We ran PBEsol on magnesium gold germanide (Mg3Au3Ge) (R-3m) and found that its density of states within about 0.2 eV of the Fermi level is 0.336 states/eV per atom.
When a neutral H interstitial in Ba2SrAg (R3m) (28-atom cell, from the pure elements) is calculated with HSE06 (remark: doubtful: it includes the strain energy of another functional's geometry), the formation energy is -0.9 eV.